Ru5CoNb4 in C2/m by r2SCAN => unit-cell volume 303.8 Å³, number of formula units Z 2, volume per atom 15.19 Å³
MgLa2Zn in Fm-3m by MACE-MPA-0 (machine-learned potential) => unit-cell volume 461.7 Å³, number of atoms in the cell 16
Pd6TaCa in P4/mmm by r2SCAN => unit-cell volume 129.3 Å³, number of formula units Z 1
Cu2CdGeSeSTe2 in Cm by rev-vdW-DF2 => unit-cell volume 413.3 Å³, number of formula units Z 2
wurtzite InN in P63mc by SCAN => unit-cell volume 62.27 Å³, number of atoms in the cell 4, volume per atom 15.57 Å³
TiLaSb2 in P4/nmm by r2SCAN => unit-cell volume 213.6 Å³, number of atoms in the cell 8
MgPt6Sb in Fm-3m by r2SCAN => unit-cell volume 506.9 Å³, number of atoms in the cell 32
CrScLi4O6 in C2 by r²SCAN+U => unit-cell volume 212.9 Å³, number of atoms in the cell 24
NbHfF6 in Fm-3m by LDA (remark: doubtful: a missing or small moment may come from starting with too little spin, or none) => unit-cell volume 540.4 Å³, number of formula units Z 4, volume per atom 16.89 Å³
HfSc2P2 in Immm by OFR2 => unit-cell volume 202.0 Å³, number of formula units Z 2, volume per atom 20.20 Å³
Pu3ULi2S6 in C2/m by r2SCAN => unit-cell volume (24 atoms) 530.9 Å³
Al2Zn2Ce in I4/mmm by r2SCAN => unit-cell volume (Z = 2) 192.1 Å³